Calculated properties

We ran DFT (r2SCAN) on tetragonal LaPd₂P₂ [P4/nmm, No. 129] and found that its distance to the convex hull is 33 meV per atom, its cohesive energy Ec is 4.85 eV per atom, its density of states at the Fermi level is 0.29 per eV per atom, its bare linear specific-heat coefficient γb is 3.45 mJ/(mol K²) and its calculated density is 7.62 g/cm³.

When monoclinic Ca₂Pd₂Ag₃ [C2/m, No. 12] is calculated with DFT (r2SCAN), the distance to the convex hull is 43 meV per atom, the cohesive energy Ec is 3.40 eV per atom, the density of states at the Fermi level is 0.32 per eV per atom, the bare linear specific-heat coefficient γb is 5.25 mJ/(mol K²) and the calculated density is 7.06 g/cm³.

We ran DFT (r2SCAN) on tetragonal La₃Cu₄As₄O₂ [I4/mmm, No. 139] and found that its distance to the convex hull is 0.0 meV per atom, its cohesive energy Ec is 4.94 eV per atom, its density of states at the Fermi level is 0.23 per eV per atom, its bare linear specific-heat coefficient γb is 7.2 mJ/(mol K²) and its calculated density is 7.05 g/cm³.

We ran DFT (r2SCAN) on cubic ZnZr₂Se₄ [Fd3̄m, No. 227] and found that its distance to the convex hull is 70 meV per atom, its cohesive energy Ec is 4.59 eV per atom, its density of states at the Fermi level is 0.61 per eV per atom, its bare linear specific-heat coefficient γb is 10.08 mJ/(mol K²) and its calculated density is 5.64 g/cm³.

We ran DFT (r2SCAN) on cubic CmTc₂O₈ [Fm3̄m, No. 225] and found that its distance to the convex hull is 0.0 meV per atom, its cohesive energy Ec is 5.53 eV per atom, its density of states at the Fermi level is 0.40 per eV per atom, its bare linear specific-heat coefficient γb is 1.14 ×10⁻⁴ k_B/K per atom, its calculated density is 4.30 g/cm³ and its total magnetic moment is 6.35 μB per formula unit.

We ran DFT (r2SCAN) on tetragonal CaRuIn₅ [P4/mmm, No. 123] and found that its distance to the convex hull is 79 meV per atom, its cohesive energy Ec is 3.22 eV per atom, its density of states at the Fermi level is 0.46 per eV per atom, its bare linear specific-heat coefficient γb is 7.56 mJ/(mol K²) and its calculated density is 7.28 g/cm³.

When monoclinic Sc₃BiAsO [P2₁/m, No. 11] is calculated with DFT (r2SCAN), the distance to the convex hull is 98 meV per atom, the cohesive energy Ec is 5.15 eV per atom, the density of states at the Fermi level is 0.42 per eV per atom, the bare linear specific-heat coefficient γb is 6.00 mJ/(mol K²), the calculated density is 5.47 g/cm³ and the formation energy with SOC is -1.798 eV per atom.

When ErB2C2 [P4/mbm] is calculated with DFT (r2SCAN), the distance to the convex hull is 0.0 meV per atom, the density of states at the Fermi level is 0.17 per eV per atom, the bare linear specific-heat coefficient γb is 1.95 mJ/(mol K²) and the calculated density is 7.14 g/cm³.

When tetragonal Ta₅Mo₄Zn [P4/mmm, No. 123] is calculated with DFT (r2SCAN), the distance to the convex hull is 33 meV per atom, the cohesive energy Ec is 6.53 eV per atom, the density of states at the Fermi level is 0.61 per eV per atom, the bare linear specific-heat coefficient γb is 14.4 mJ/(mol K²), the calculated density is 13.62 g/cm³ and the formation energy with SOC is -0.165 eV per atom.

When tetragonal Sc₆FeCo [I4/mmm, No. 139] is calculated with DFT (r2SCAN), the distance to the convex hull is 69 meV per atom, the cohesive energy Ec is 4.24 eV per atom, the density of states at the Fermi level is 0.63 per eV per atom, the bare linear specific-heat coefficient γb is 11.84 mJ/(mol K²) and the calculated density is 3.88 g/cm³.

We ran DFT (r2SCAN) on Ni2CoPdTe6 [R3] and found that its distance to the convex hull is 74 meV per atom, its cohesive energy Ec is 3.35 eV per atom, its density of states at the Fermi level is 0.55 per eV per atom, its bare linear specific-heat coefficient γb is 12.9 mJ/(mol K²), its calculated density is 7.85 g/cm³ and its formation energy with SOC is -0.168 eV per atom.

We ran DFT (r2SCAN) on rhombohedral Sc₄RhCu₂Al [R3̄m, No. 166] and found that its distance to the convex hull is 8 meV per atom, its cohesive energy Ec is 4.64 eV per atom, its density of states at the Fermi level is 0.61 per eV per atom, its bare linear specific-heat coefficient γb is 11.44 mJ/(mol K²) and its calculated density is 5.17 g/cm³.

When rhombohedral Zr₃NbAl₈ [R3m, No. 160] is calculated with DFT (r2SCAN), the distance to the convex hull is 32 meV per atom, the cohesive energy Ec is 4.89 eV per atom, the density of states at the Fermi level is 0.41 per eV per atom, the bare linear specific-heat coefficient γb is 11.5 mJ/(mol K²) and the calculated density is 4.71 g/cm³.

We ran DFT (r2SCAN) on trigonal Fe₇Co₂ [P3̄m1, No. 164] and found that its distance to the convex hull is 11 meV per atom, its cohesive energy Ec is 4.79 eV per atom, its density of states at the Fermi level is 0.33 per eV per atom, its bare linear specific-heat coefficient γb is 7.11 mJ/(mol K²) and its calculated density is 8.19 g/cm³.

We ran DFT (r2SCAN) on hexagonal MgRu₆P₄ [P6̄m2, No. 187] and found that its distance to the convex hull is 0.0 meV per atom, its cohesive energy Ec is 5.43 eV per atom, its density of states at the Fermi level is 0.39 per eV per atom, its bare linear specific-heat coefficient γb is 10.1 mJ/(mol K²) and its calculated density is 8.40 g/cm³.

When monoclinic Ti₂V₃Al₂ [C2/m, No. 12] is calculated with DFT (r2SCAN), the distance to the convex hull is 43 meV per atom, the cohesive energy Ec is 4.63 eV per atom, the density of states at the Fermi level is 0.73 per eV per atom, the bare linear specific-heat coefficient γb is 12.11 mJ/(mol K²) and the calculated density is 4.66 g/cm³.

When orthorhombic Sc₆Fe₂Cu [Immm, No. 71] is calculated with DFT (r2SCAN), the distance to the convex hull is 98 meV per atom, the cohesive energy Ec is 4.18 eV per atom, the density of states at the Fermi level is 1.09 per eV per atom, the bare linear specific-heat coefficient γb is 23.22 mJ/(mol K²) and the calculated density is 4.16 g/cm³.

When BaMg2AgAu4 [R-3m] is calculated with DFT (r2SCAN), the distance to the convex hull is 105 meV per atom, the cohesive energy Ec is 3.26 eV per atom, the density of states at the Fermi level is 0.31 per eV per atom, the bare linear specific-heat coefficient γb is 5.84 mJ/(mol K²), the calculated density is 9.99 g/cm³ and the formation energy with SOC is -0.504 eV per atom.

When orthorhombic ZrPtGa₂ [Cmcm, No. 63] is calculated with DFT (r2SCAN), the distance to the convex hull is 1 meV per atom, the cohesive energy Ec is 5.12 eV per atom, the density of states at the Fermi level is 0.33 per eV per atom, the bare linear specific-heat coefficient γb is 3.12 mJ/(mol K²), the calculated density is 10.52 g/cm³ and the formation energy with SOC is -0.853 eV per atom.

When La8InGa2 [Immm] is calculated with DFT (r2SCAN), the distance to the convex hull is 75 meV per atom, the cohesive energy Ec is 3.93 eV per atom, the density of states at the Fermi level is 0.97 per eV per atom, the bare linear specific-heat coefficient γb is 25.1 mJ/(mol K²) and the calculated density is 6.59 g/cm³.

When Hf2Mn4Ga3C3 [C2/c] is calculated with DFT (r2SCAN), the distance to the convex hull is 94 meV per atom, the cohesive energy Ec is 5.15 eV per atom, the density of states at the Fermi level is 0.37 per eV per atom, the bare linear specific-heat coefficient γb is 10.3 mJ/(mol K²), the calculated density is 9.08 g/cm³ and the formation energy with SOC is -0.404 eV per atom.

When tetragonal Li₂PtP₂ [P4/mbm, No. 127] is calculated with DFT (r2SCAN), the distance to the convex hull is 58 meV per atom, the cohesive energy Ec is 3.92 eV per atom, the density of states at the Fermi level is 0.25 per eV per atom, the bare linear specific-heat coefficient γb is 2.90 mJ/(mol K²), the calculated density is 6.02 g/cm³ and the formation energy with SOC is -0.794 eV per atom.

We ran DFT (r2SCAN) on rhombohedral Hf₂BSe [R3̄m, No. 166] and found that its distance to the convex hull is 55 meV per atom, its cohesive energy Ec is 6.49 eV per atom, its density of states at the Fermi level is 0.29 per eV per atom, its bare linear specific-heat coefficient γb is 2.76 mJ/(mol K²), its calculated density is 10.91 g/cm³ and its formation energy with SOC is -1.127 eV per atom.

We ran r²SCAN+U on LiAmVF6 [P-31c] and found that its distance to the convex hull is 49 meV per atom, its density of states at the Fermi level is 0.38 per eV per atom, its bare linear specific-heat coefficient γb is 8.10 mJ/(mol K²), its calculated density is 5.70 g/cm³ and its formation energy with SOC is -3.457 eV per atom.

We ran DFT (r2SCAN) on rhombohedral Ag₂InGa₃ [R3̄m, No. 166] and found that its distance to the convex hull is 134 meV per atom, its cohesive energy Ec is 2.67 eV per atom, its density of states at the Fermi level is 0.32 per eV per atom, its bare linear specific-heat coefficient γb is 4.50 mJ/(mol K²) and its calculated density is 7.88 g/cm³.

When Y5ScRu6 [Immm] is calculated with DFT (r2SCAN), the distance to the convex hull is 45 meV per atom, the cohesive energy Ec is 5.52 eV per atom, the density of states at the Fermi level is 0.64 per eV per atom, the bare linear specific-heat coefficient γb is 18.2 mJ/(mol K²) and the calculated density is 8.00 g/cm³.

We ran DFT (r2SCAN) on Sr2Ag6ZnIn [C2/m] and found that its distance to the convex hull is 102 meV per atom, its cohesive energy Ec is 2.63 eV per atom, its density of states at the Fermi level is 0.42 per eV per atom, its bare linear specific-heat coefficient γb is 9.9 mJ/(mol K²) and its calculated density is 6.76 g/cm³.

We ran DFT (r2SCAN) on tetragonal Hf₃TcRu₂ [P4/mmm, No. 123] and found that its distance to the convex hull is 2 meV per atom, its cohesive energy Ec is 7.09 eV per atom, its density of states at the Fermi level is 0.33 per eV per atom, its bare linear specific-heat coefficient γb is 4.68 mJ/(mol K²), its calculated density is 13.65 g/cm³ and its formation energy with SOC is -0.775 eV per atom.

We ran DFT (r2SCAN) on Y3Fe4Al2 [P-1] and found that its distance to the convex hull is 54 meV per atom, its cohesive energy Ec is 4.41 eV per atom, its density of states at the Fermi level is 0.68 per eV per atom, its bare linear specific-heat coefficient γb is 14.31 mJ/(mol K²) and its calculated density is 5.60 g/cm³.

We ran DFT (r2SCAN) on tetragonal Au₆Zn [P4/mmm, No. 123] and found that its distance to the convex hull is 70 meV per atom, its cohesive energy Ec is 3.16 eV per atom, its density of states at the Fermi level is 0.25 per eV per atom, its bare linear specific-heat coefficient γb is 4.20 mJ/(mol K²), its calculated density is 16.1 g/cm³ and its formation energy with SOC is -0.020 eV per atom.

When tetragonal La₅Al₂Bi [I4/mcm, No. 140] is calculated with DFT (r2SCAN), the distance to the convex hull is 23 meV per atom, the cohesive energy Ec is 4.20 eV per atom, the density of states at the Fermi level is 0.84 per eV per atom, the bare linear specific-heat coefficient γb is 15.92 mJ/(mol K²), the calculated density is 6.15 g/cm³ and the formation energy with SOC is -0.553 eV per atom.

When rhombohedral BaRh₂Cu [R3m, No. 160] is calculated with DFT (r2SCAN), the distance to the convex hull is 0.0 meV per atom, the cohesive energy Ec is 4.35 eV per atom, the density of states at the Fermi level is 0.83 per eV per atom, the bare linear specific-heat coefficient γb is 7.88 mJ/(mol K²) and the calculated density is 7.49 g/cm³.